Computed values

chalcopyrite LiInSe2 (space group I-42d), holes
functional: r²SCAN + spin-orbit coupling
maximum PF/τ at 300 K: 8.7 ×10¹⁰ W/(m K² s)
maximum PF/τ at 600 K: 26 ×10¹⁰ W/(m K² s)
maximum PF/τ at 900 K: 44 ×10¹⁰ W/(m K² s)